Simulation summary

Formula  Space group  System  Theory  Formation energy [eV/atom]
IrPaSn  F-43m, no. 216  -  r2SCAN  -0.76
Nb0.25Ta0.75Al3  I4/mmm, no. 139  random mixed crystal  r2SCAN  -0.40